Compound & Symmetry & Theory & Mean electron effective mass [electron masses] \\
\hline
monoclinic zinc molybdate & C2/c & HISS & 3.07 \\
monoclinic YInGaAlAs$_4$ & Pm & r²SCAN & 0.12 \\
tetragonal CaInAlTe$_4$ & P4/nbm & r²SCAN & 0.22 \\
K2S2O5 & P21/m & r²SCAN & 2.60 \\